Task: estimate the r2SCAN result for TlB2F7 (P3_1, #144).
Answer: net magnetisation 0.00 μB per formula unit

Task: estimate the r2SCAN+rVV10 result for SnBeAg2Te4 (I-42m, #121).
Answer: net magnetisation 0.00 μB per formula unit

Q: What does r2SCAN+rVV10 give for Eu2CdP2 (Cmc21)?
A: The net magnetisation is 14.0 μB per formula unit.

Task: estimate the r2SCAN result for NbLiNa2O4 (P2/c, #13).
Answer: net magnetisation 0.00 μB per formula unit

Task: estimate the r2SCAN result for Al3Th2Si (Pmm2, #25).
Answer: net magnetisation 0.00 μB per formula unit

Q: What does HSEsol give for LaOBr (P4/nmm, #129)?
A: The net magnetisation is 0.00 μB per formula unit.

Q: What does r2SCAN give for NiRhP6 (C2/m)?
A: The net magnetisation is 0.2 μB per formula unit.

Q: What does HSE06+D3(BJ) give for VOCl (C2/m, #12) (remark: another spin order may be lower)?
A: The net magnetisation is 2.00 μB per formula unit.

Q: What does r2SCAN give for ThSbSe (P4/nmm, #129)?
A: The net magnetisation is 0.00 μB per formula unit.

Q: What does r2SCAN give for Ta3AlN6 (P2_1/m, #11)?
A: The net magnetisation is 0.00 μB per formula unit.

Task: estimate the r2SCAN result for LuLaF6 (C2, #5).
Answer: net magnetisation 0.00 μB per formula unit

Q: What does r2SCAN give for Rh5FeSc2B2 (P4/mbm, #127)?
A: The net magnetisation is 4.75 μB per formula unit.

Task: estimate the r2SCAN result for Sn3Cu2Tl2Se8 (C2/m, #12).
Answer: net magnetisation 0.00 μB per formula unit

Task: estimate the r2SCAN result for Lu2Si2O7 (C2/m, #12).
Answer: net magnetisation 0.00 μB per formula unit

Task: estimate the r2SCAN result for Cs2GeSe3 (C2/m, #12).
Answer: net magnetisation 0.00 μB per formula unit

Q: What does r2SCAN+U give for 2H-FeCuO2 (P6_3/mmc, #194)?
A: The net magnetisation is 0.00 μB per formula unit.

Task: estimate the LDA result for FeLiF6 (R-3, #148) (remark: other calculations of this phase find no net moment).
Answer: net magnetisation 3.00 μB per formula unit

Q: What does r2SCAN give for Pd3FeLi2O8 (R-3m, #166)?
A: The net magnetisation is 4.00 μB per formula unit.

Task: estimate the LDA result for FeCrAs (P-62m, #189) (remark: not the ground state).
Answer: net magnetisation 2.07 μB per formula unit

Q: What does r2SCAN give for Ir2Co7Gd3B6 (Cmmm, #65)?
A: The net magnetisation is 19.25 μB per formula unit.

Task: estimate the vdW-DF3-opt2 result for TaTeS (P2_1/m, #11).
Answer: net magnetisation 0.00 μB per formula unit

Q: What does r2SCAN+rVV10 give for TlRe6Se8Cl3 (P-1)?
A: The net magnetisation is 0.00 μB per formula unit.

Task: estimate the r2SCAN+rVV10 result for CuPbK2Cl6 (P2_1/c, #14).
Answer: net magnetisation 0.00 μB per formula unit

Task: estimate the PBE result for CrAsO4 (I4_1md, #109).
Answer: net magnetisation 0.00 μB per formula unit